First-principles data

Crystal & Space group & Method & Calculated energy gap [eV] \\
\hline
Hf15BaO31 & P1 & HSE06 hybrid DFT & 5.6 \\